Calculations on LaYSeS [R3m, no. 160] with DFT (r2SCAN) yield an energy above the hull (EAH) of 6 meV/atom, an atomization energy per atom of 5.64 eV/atom, an electronic density of states at the Fermi level N(EF) of 0.40 per eV per atom, a band-structure Sommerfeld coefficient γ_band of 3.76 mJ/(mol K²) and a mass density of 5.70 g cm⁻³.

With DFT (r2SCAN), we obtain for Sr₄ZnGa₃ [Imm2, no. 44] an energy above the hull (EAH) of 42 meV/atom, an atomization energy per atom of 2.54 eV/atom, an electronic density of states at the Fermi level N(EF) of 0.90 per eV per atom, a band-structure Sommerfeld coefficient γ_band of 16.88 mJ/(mol K²) and a mass density of 4.17 g cm⁻³.

With a learned potential, harmonic, at constant volume, without any electrons' part, on a structure that the potential relaxed and DFT didn't, we obtain for alpha-PbO2-type MgF₂ a harmonic heat capacity at 298 K by a learned potential of 59.4 J/(mol K). In experiments on MgF2 (sellaite, P42/mnm), the heat capacity is 61.59 J/(mol K) (298 K).

Calculations on La3Ga5TaO14 [P321] with DFT (r2SCAN) yield an energy above the hull (EAH) of 71 meV/atom, an atomization energy per atom of 5.95 eV/atom, an electronic density of states at the Fermi level N(EF) of 0.15 per eV per atom, a band-structure Sommerfeld coefficient γ_band of 8.3 mJ/(mol K²), a mass density of 6.32 g cm⁻³ and a formation energy per atom including spin-orbit coupling of -2.745 eV/atom.

Calculations on Sr₃Ca₇Ag₄ [C2/m, no. 12] with DFT (r2SCAN) yield an energy above the hull (EAH) of 51 meV/atom, an atomization energy per atom of 2.39 eV/atom, an electronic density of states at the Fermi level N(EF) of 0.83 per eV per atom, a band-structure Sommerfeld coefficient γ_band of 27.3 mJ/(mol K²) and a mass density of 3.27 g cm⁻³.

With DFT (r2SCAN), we obtain for TiRhZn₂ [Pmmn, no. 59] an energy above the hull (EAH) of 32 meV/atom, an atomization energy per atom of 3.78 eV/atom, an electronic density of states at the Fermi level N(EF) of 0.45 per eV per atom, a band-structure Sommerfeld coefficient γ_band of 4.28 mJ/(mol K²) and a mass density of 8.27 g cm⁻³.

With DFT (r2SCAN), we obtain for Y7Pt2Se2 [Imm2] an energy above the hull (EAH) of 18 meV/atom, an atomization energy per atom of 5.39 eV/atom, an electronic density of states at the Fermi level N(EF) of 0.72 per eV per atom, a band-structure Sommerfeld coefficient γ_band of 18.7 mJ/(mol K²), a mass density of 6.90 g cm⁻³ and a formation energy per atom including spin-orbit coupling of -1.271 eV/atom.

With DFT (r2SCAN), we obtain for Li₂IrIn [F-43m, no. 216] an energy above the hull (EAH) of 35 meV/atom, an atomization energy per atom of 3.49 eV/atom, an electronic density of states at the Fermi level N(EF) of 0.29 per eV per atom, a band-structure Sommerfeld coefficient γ_band of 2.76 mJ/(mol K²), a mass density of 8.68 g cm⁻³ and a formation energy per atom including spin-orbit coupling of -0.309 eV/atom.